Computed values

| formula | space group | theory | ΔE_f [eV per atom] |
|---|---|---|---|
| C16H16S8 | P2_1/c, No. 14 | r2SCAN+rVV10 | 0.2 |
| antiperovskite Nd3InN | Pm-3m | r²SCAN | -1.0 |
| Ni2Pt6Ga | P4_2/mnm, No. 136 | r²SCAN | -0.3 |
| W3Fe | R-3m, No. 166 | r²SCAN | 0.2 |